DFT results

SrAg6Al4 in No. 187 was studied in r²SCAN, where its average Bader charge of Sr equals 1.39 e, its average Bader charge of Ag equals -0.85 e and its average Bader charge of Al equals 0.93 e. Within r²SCAN + spin-orbit coupling, mobile holes (h⁺) in Na4OBr2 in No. 139 (remark: The holes are so heavy that they may hop rather than move in bands, which the calculation assumes) is found to have a S (300 K, doping 1e+18 cm⁻³) of 787 uV/K, a S (300 K, doping 1e+19 cm⁻³) of 588 uV/K, a S (300 K, doping 1e+20 cm⁻³) of 391 uV/K and a S (300 K, doping 1e+21 cm⁻³) of 200 uV/K. Within r²SCAN with HSE06 band edges, a silver dopant on a copper site in chalcopyrite-type CuPN2 is found to have a N_unpaired (q = +1) of 1 and a N_unpaired (q = 0) of 0.00. Within HSE06 + spin-orbit coupling, n-type carriers in NaNbO2F2 in No. 14 is found to have a S (300 K, doping 1e+18 cm⁻³) of -737 uV/K, a S (300 K, doping 1e+19 cm⁻³) of -538 uV/K, a S (300 K, doping 1e+20 cm⁻³) of -340 uV/K and a S (300 K, doping 1e+21 cm⁻³) of -140 uV/K. Mn5Al3 in No. 229 was studied in GGA-PBEsol, where its lowest Γ-point phonon frequency excluding acoustic modes (imaginary reported as negative) equals 72.99 cm⁻¹. The 193Ir Mössbauer spectrum of SrIr4P3 in No. 123 was studied in r²SCAN, where its δ(Ir) relative to metallic Ir equals -0.67 mm/s. Sr2CuO2(CO3) in No. 87 was studied in HSE, where its calculated energy gap equals 2.76 eV. MgTiPd2Cu2Al2 in No. 115 was studied in r²SCAN, where its avg. Im ε_inter for λ from 800 to 2500 nm equals 31. Within r²SCAN+U, alpha-VO(TeO3) in No. 14 is found to have an average frequency weighted by the V partial VDOS of 326 cm⁻¹, an average frequency weighted by the Te partial VDOS of 183 cm⁻¹ and an average frequency weighted by the O partial VDOS of 438 cm⁻¹. Within HSE06+D3(BJ), a freestanding sheet of YbOBr in No. 129 (2L) is found to have a cleaving energy of 0.53 J m-2. TiSiO3 in No. 12 was studied in r²SCAN+U+rVV10, where its E_f equals -2.89 eV/atom. Within r²SCAN-L, Sn2GeSi9 in P3m1 is found to have an E_f of 0.12 eV/atom. thenardite-type Cd2SiO4 was studied in r²SCAN, where its C33 equals 288 GPa, its C44 equals 24.4 GPa and its C66 equals 42.4 GPa. a-Zr0.75Al0.13Si0.12Ox was studied in r²SCAN (remark: a learned potential made the glass), where its static dielectric constant ε_0 equals 19.306. Within PBE0, the complex formed by a lanthanum dopant on a hafnium site and a lanthanum dopant on a hafnium site in ordered Hf0.5Zr0.5O2 in No. 7 (ordered alloy phase) (remark: the host may rearrange around La_Hf–La_Hf(0); La_Hf–La_Hf can rearrange into a lower defect) is found to have a metastable charge-state transition level (+1/0) referenced to the VBM of 0.92 eV. Within r²SCAN shifted to the HSE06 gap, antifluorite Mg2Ge in No. 225 is found to have a long-wavelength index of refraction of 3.62, a high-frequency dielectric constant ε_∞ of 13.1, a refractive index n (λ = 589 nm) of 4.75, a direct-transition absorption onset at α = 1 × 10⁴ cm⁻¹ of 1.84 eV, a calculated absorption threshold measured from the band-gap energy of 1.33 eV and a direct-transition absorption onset at α = 10 × 10⁴ cm⁻¹ of 2.40 eV. As measured, it has a refractive index of 3.9 (at 550 nm, approximate value) and an electronic permittivity of 13.9. Sr3La3ScSe8 in No. 166 was studied in r²SCAN+rVV10, where its calculated energy gap equals 0.00 eV. ZrHTeI in R3m was studied in r²SCAN+rVV10, where its stiffness matrix element C11 equals 123 GPa, its stiffness matrix element C12 equals 33.1 GPa, its stiffness matrix element C13 equals 9.0 GPa, its stiffness matrix element C33 equals 40.5 GPa, its stiffness matrix element C44 equals 10.5 GPa and its stiffness matrix element C14 equals 1.9 GPa. Within r²SCAN+rVV10, YCu5S4 in No. 2 is found to have a cell volume per atom of 16.8 Å³/atom. Within r²SCAN+U, Fe2ScSnO6 in No. 1 is found to have a K/G of 2.46, a longitudinal wave speed c_L of 7.26 km s⁻¹, a transverse acoustic velocity of 3.73 km s⁻¹, a Debye sound velocity v_D of 4.18 km s⁻¹, a θ_Debye of 554 K and a κ_min of 1.6 W/mK. Within r²SCAN+rVV10, CuAsF5 in No. 2 is found to have a crystal density of 3.85 g/cm^3, a ΔE vs. competing phases of 61 meV/atom and a cohesive energy E_c of 3.71 eV/atom. LaPd5As2 in Immm was studied in r²SCAN, where its imaginary dielectric function ε_2 (interband only) at 3 eV equals 10 and its imaginary dielectric function ε_2 (interband only) at 5 eV equals 6.1. Within r²SCAN, K2Na4Be2O5 in No. 136 is found to have a one-dimensional rms displacement of K atoms at 0 K of 0.060 angstrom, a one-dimensional rms displacement of Na atoms at 0 K of 0.063 angstrom, a one-dimensional rms displacement of Be atoms at 0 K of 0.060 angstrom and a one-dimensional rms displacement of O atoms at 0 K of 0.063 angstrom. Within r²SCAN, AgSbTeO6 in No. 163 (at 600 kelvin) is found to have a frequency at which the normalised accumulated lattice thermal conductivity reaches 50% of 135 cm⁻¹ and a frequency at which the normalised accumulated lattice thermal conductivity reaches 90% of 310 cm⁻¹. Within r²SCAN, EuBO3 in No. 2 is found to have a stiffness matrix element C24 of -6.5 GPa, a stiffness matrix element C25 of -13.7 GPa, a stiffness matrix element C26 of -43.8 GPa, a stiffness matrix element C34 of -27.7 GPa, a stiffness matrix element C35 of -44.5 GPa and a stiffness matrix element C36 of 6.5 GPa. Within r²SCAN+U, LaGdCuO4 in No. 57 is found to have a cell volume per atom of 13.2 Å³/atom. Within GGA-PBEsol, Li2MgHgF6 in No. 146 (+2% uniaxial deformation along [0001]) is found to have an E_strain of 0.794 meV/atom and a stress along the uniaxial loading direction (positive for tension) of 1.126 GPa. Within r²SCAN, RhAg7 in No. 225 is found to have a ħω_p (intraband, unscreened) of 5.22 eV, a −ε_1/ε_2 at 633 nm of 0.97, a solar-weighted absorptance of an optically thick sample of 29 %, a luminous transmittance T_lum for a 10 nm thin film of 24 % and an avg. Im ε_inter for λ from 800 to 2500 nm of 36. CuYO2 in No. 12 was studied in HSE, where its cell volume per atom equals 15.3 Å³/atom. Ga3O3N in P1 was studied in r²SCAN + spin-orbit coupling, where its VB spin splitting equals 0.00 meV and its conduction-electron spin splitting equals 0.00 meV. Within HSE, Mg on Al's site next to interstitial H in wurtzite AlN in P63mc is found to have a magnetic moment (q = +1) of 1 μB, a magnetic moment (q = 0) of 0 μB and a magnetic moment (q = -2) of 0 μB. WOF4 in C2/c was studied in BEEF-vdW, where its calculated energy gap equals 4.37 eV.